First-principles data

Calculations on holes in AlB2-type MgB2 (P6/mmm) with HSE06 + SOC yield a maximum S²σ/τ at 300 K of 0.81 ×10¹⁰ W/(m K² s), a maximum S²σ/τ at 600 K of 3.1 ×10¹⁰ W/(m K² s) and a maximum S²σ/τ at 900 K of 6.6 ×10¹⁰ W/(m K² s).
Calculations on electrons in InTa3O9 (P21/m) with HSE06 + SOC yield a maximum S²σ/τ at 300 K for abs(S) ≥ 100 μV/K of 4.5 ×10¹⁰ W/(m K² s).
With r2SCAN + SOC, we obtain for conduction-band electrons in WSeS (P-3m1) (remark: The undoped crystal's own electrons and holes change the coefficient by 10 μV/K or more up to 10¹⁸ per cm³ at 900 K, and the second set's often at heavier doping and lower temperature too. Those values hang on the gap, and on giving electrons and holes the same relaxation time. r2SCAN usually makes a gap too narrow. HSE06 gives these bands a gap of 1.33 eV) a maximum S²σ/τ at 300 K of 18 ×10¹⁰ W/(m K² s), a maximum S²σ/τ at 600 K of 53 ×10¹⁰ W/(m K² s) and a maximum S²σ/τ at 900 K of 85 ×10¹⁰ W/(m K² s).
With r2SCAN + SOC, we obtain for electrons in vacancy-ordered double perovskite Cs2TeBr6 (Fm-3m) a maximum S²σ/τ at 300 K of 11 ×10¹⁰ W/(m K² s), a maximum S²σ/τ at 600 K of 25 ×10¹⁰ W/(m K² s) and a maximum S²σ/τ at 900 K of 33 ×10¹⁰ W/(m K² s).
With r2SCAN + SOC, we obtain for positive charge carriers (holes) in ZrSnO3 (R-3) a maximum S²σ/τ at 300 K of 3.2 ×10¹⁰ W/(m K² s), a maximum S²σ/τ at 600 K of 8.6 ×10¹⁰ W/(m K² s) and a maximum S²σ/τ at 900 K of 15 ×10¹⁰ W/(m K² s).
Calculations on conduction-band electrons in K3As (P6_3/mmc) with r2SCAN + SOC (remark: The undoped crystal's own electrons and holes change the coefficient by 10 μV/K or more up to 10¹⁸ per cm³ at 600 K and up to 10¹⁹ at 900 K, and the second set's often at heavier doping and lower temperature too. Those values hang on the gap, and on giving electrons and holes the same relaxation time. r2SCAN usually makes a gap too narrow. HSE06 gives these bands a gap of 0.71 eV) yield a maximum S²σ/τ at 300 K of 1.6 ×10¹⁰ W/(m K² s), a maximum S²σ/τ at 600 K of 4.4 ×10¹⁰ W/(m K² s) and a maximum S²σ/τ at 900 K of 8.1 ×10¹⁰ W/(m K² s).
With r2SCAN + SOC, we obtain for holes in CuAlSeS (I212121) a maximum S²σ/τ at 300 K of 18 ×10¹⁰ W/(m K² s), a maximum S²σ/τ at 600 K of 42 ×10¹⁰ W/(m K² s) and a maximum S²σ/τ at 900 K of 52 ×10¹⁰ W/(m K² s).
Calculations on conduction-band electrons in Cu2CdSiTe2S2 (C2) with r2SCAN + SOC yield a maximum S²σ/τ at 300 K of 4.3 ×10¹⁰ W/(m K² s), a maximum S²σ/τ at 600 K of 15 ×10¹⁰ W/(m K² s) and a maximum S²σ/τ at 900 K of 29 ×10¹⁰ W/(m K² s).
With r2SCAN + SOC, we obtain for electrons in Sr2SnBiP (P21/m) (remark: The undoped crystal's own electrons and holes change the coefficient by 10 μV/K or more up to 10¹⁸ per cm³ at 600 K and up to 10¹⁹ at 900 K, and the second set's often at heavier doping and lower temperature too. Those values hang on the gap, and on giving electrons and holes the same relaxation time. r2SCAN usually makes a gap too narrow. HSE06 gives these bands a gap of 0.40 eV) a maximum S²σ/τ at 300 K of 8.3 ×10¹⁰ W/(m K² s) and a maximum S²σ/τ at 900 K of 29 ×10¹⁰ W/(m K² s).
Calculations on positive charge carriers (holes) in Ba3TiS5 (I4/mcm) with r2SCAN + SOC yield a maximum S²σ/τ at 300 K for abs(S) ≥ 100 μV/K of 9.5 ×10¹⁰ W/(m K² s).
With r2SCAN + SOC, we obtain for holes in Sr5Te4Se (I4/mmm) a maximum S²σ/τ at 300 K of 4.2 ×10¹⁰ W/(m K² s), a maximum S²σ/τ at 600 K of 10 ×10¹⁰ W/(m K² s) and a maximum S²σ/τ at 900 K of 18 ×10¹⁰ W/(m K² s).
With HSE06 + SOC, we obtain for holes in KNbF6 (P42/mcm) (remark: The holes are so heavy that they may hop rather than move in bands, which the calculation assumes) a maximum S²σ/τ at 300 K of 7.6 ×10¹⁰ W/(m K² s).
With r2SCAN + SOC, we obtain for conduction-band electrons in CuIn2AsS2 (I-4m2) (remark: The undoped crystal's own electrons and holes change the coefficient by 10 μV/K or more up to 10¹⁸ per cm³ at 300 K, up to 10¹⁹ at 600 K and up to 10¹⁹ at 900 K, and the second set's often at heavier doping and lower temperature too. Those values hang on the overlap, and on giving electrons and holes the same relaxation time. r2SCAN can close a real gap) a maximum S²σ/τ at 600 K of 2.6 ×10¹⁰ W/(m K² s) and a maximum S²σ/τ at 900 K of 5.7 ×10¹⁰ W/(m K² s).
With HSE06 + SOC, we obtain for conduction-band electrons in BaInAlF6 (P3m1) a maximum S²σ/τ at 300 K of 17 ×10¹⁰ W/(m K² s), a maximum S²σ/τ at 600 K of 42 ×10¹⁰ W/(m K² s) and a maximum S²σ/τ at 900 K of 58 ×10¹⁰ W/(m K² s).
Calculations on holes in Ba6PtS5 (C2/m) with r2SCAN + SOC (remark: The holes are so heavy that they may hop rather than move in bands, which the calculation assumes) yield a maximum S²σ/τ at 300 K of 8.6 ×10¹⁰ W/(m K² s), a maximum S²σ/τ at 600 K of 6.9 ×10¹⁰ W/(m K² s) and a maximum S²σ/τ at 900 K of 6.6 ×10¹⁰ W/(m K² s).
Calculations on positive charge carriers (holes) in MgGaRhO4 (Imma) with HSE06 + SOC yield a maximum S²σ/τ at 300 K of 5.5 ×10¹⁰ W/(m K² s), a maximum S²σ/τ at 600 K of 15 ×10¹⁰ W/(m K² s) and a maximum S²σ/τ at 900 K of 25 ×10¹⁰ W/(m K² s).